Compound; Space group; Case; Functional; Result
La8Al2Ge(001) surface; C2/m; 20.1 Å thick; DFT (PBEsol); work function 2.99 eV
BaO3; Aea2; -; r2SCAN meta-GGA; "vibrational free energy (50 K) 56 meV/atom; vibrational free energy (100 K) 53 meV/atom; vibrational free energy (200 K) 37 meV/atom; vibrational free energy (298 K) 13 meV/atom; vibrational free energy (600 K) -99 meV/atom; vibrational free energy (1000 K) -304 meV/atom"
HfAu2(110) surface; I4/mmm; outermost layer HfAu2, subsurface HfAu2; r2SCAN meta-GGA; tensile surface stress averaged over directions 3.5 N/m
YCo2SiC; Cmcm; -; r2SCAN meta-GGA; states at the Fermi level 0.33 per eV per atom